When Na1 O8 W2 Y1 in I-4 is calculated with r²SCAN, the mean electron mass is 2.70 m_e.